La6Au2N (space group P2_1/c, No. 14) | DFT (r2SCAN) | electrons outside the atoms per formula unit: 0.22
La6CoIn2 (space group C2/m, No. 12) | DFT (r2SCAN) | formation energy: -0.36 eV per atom
TlAlMo2O8 (space group P-3m1, No. 164) | r2SCAN shifted to the HSE06 gap | onset of direct absorption at 1 per μm: 5.41 eV | calculated onset above band gap: 0.16 eV | onset of direct absorption at 10 per μm: 5.48 eV | direct absorption at 589 nm: 0.00 per μm | efficiency of an ideal solar cell 0.5 μm thick by direct absorption: 0.0 %
Ce4N2Se3 (space group Pnma, No. 62) | DFT (r2SCAN) | nearest neighbours (Ce–N): 2.28 Å | nearest neighbours (Ce–Se): 2.95 Å
RbMg2AsI2 (space group P-4m2) | r2SCAN+rVV10 | density: 3.71 g/cm³ | energy above competing phases: 112 meV/atom | cohesive energy: 2.83 eV/atom
Ti8FeZn3 (space group P4/mmm) | DFT (r2SCAN) | mean Bader charge (Ti): 0.68 e | mean Bader charge (Fe): -1.55 e | mean Bader charge (Zn): -1.11 e
Mn2Rh5InB2 (space group P4/mbm, No. 127) | DFT (r2SCAN) | largest spin moment within a sphere: 4.20 μB | best other order less best altermagnet: -32 meV per magnetic atom
spinel Sn3N4 | optB86b-vdW | isotropic shear modulus: 95.3 GPa | isotropic Young's modulus: 240 GPa | isotropic Poisson's ratio: 0.260 | elastic constant C11: 250 GPa | elastic constant C12: 125 GPa | elastic constant C13: 125 GPa [experiment: shear modulus 64 GPa (γ, spinel, nanoindentation)]
YWN2 (space group P-1, No. 2) | DFT (r2SCAN) | formation energy: -1.06 eV per atom
AuCuIn (space group I4mm, No. 107) | DFT (r2SCAN) | density of states within about 0.2 eV of the Fermi level: 0.273 states/eV per atom | mean Fermi velocity: 11.98 10⁵ m/s
YIrPdGe2 (space group I-4m2) | DFT (r2SCAN) | bulk modulus: 139 GPa
Ag(HF2)2 (space group Fddd, No. 70) | r2SCAN+rVV10 shifted to the HSE06 gap | refractive index at long wavelengths: 1.66 | electronic permittivity: 2.76 | refractive index at 589 nm: 1.75 | birefringence at long wavelengths: 0.477 | birefringence at 589 nm: 0.644 | onset of direct absorption at 1 per μm: 3.17 eV
alpha-Al2O3 (space group R-3c), La on Al's site next to Zn on Al's site | DFT (r2SCAN) (remark: La_Al–Zn_Al(+3) may not be converged; the host may rearrange around La_Al–Zn_Al(+2); the host may rearrange around La_Al–Zn_Al(+3)) | transition level above valence band (+3/+2): -0.54 eV
MgTiTeO6 (space group P321, No. 150) | hybrid DFT (HSE06) | calculated band gap: 4.11 eV
V4Mo (space group R-3m, No. 166) | DFT (r2SCAN) | lattice constant a: 4.255 Å | lattice constant c: 13.10 Å | density: 7.269 g/cm³ | mean distance to the nearest neighbour: 2.580 Å | shortest distance between two atoms: 2.563 Å
Sc2InB2 (space group Cmmm, No. 65) | DFT (r2SCAN) | field gradient Vzz (Sc): -1.68 ×10²¹ V/m² | field gradient's asymmetry (Sc): 0.61 | quadrupole coupling size (Sc): 8.96 MHz | highest NQR line (Sc): 1.84 MHz | field gradient Vzz (In): 2.90 ×10²¹ V/m² | field gradient's asymmetry (In): 0.66